Calculated properties

ordered ScMg0.5Hg0.5 (Fm-3m, cubic) by r2SCAN+rVV10 → unit cell volume 345.4 Å³, number of atoms in the cell 16, volume per atom 21.59 Å³
AuCuZn (P3m1, trigonal) by PBEsol → unit cell volume 42.00 Å³, number of formula units Z 1
Na3Fe3NiO8 (R-3m) by PBEsol (remark: doubtful) → unit cell volume (hexagonal axes) 446.7 Å³, number of formula units Z 3
Cr5W4 (P-3m1, trigonal) by PBEsol → unit cell volume 119.3 Å³, number of atoms in the cell 9
Tl4Ba3O5 (P-3m1, trigonal) by r2SCAN+rVV10 → unit cell volume (Z = 1) 265.0 Å³
NaBa3Ir4 (P63/mmc) by r2SCAN+rVV10 → unit cell volume (Z = 2) 454.2 Å³, volume per atom 28.39 Å³
AlB2Sb3 (P-6m2) by PBE+D3(BJ) → unit cell volume (12 atoms) 263.1 Å³
Hf2VW3 (P4/mmm, tetragonal) by r2SCAN+SOC → unit cell volume 102.4 Å³, number of atoms in the cell 6, volume per atom 17.07 Å³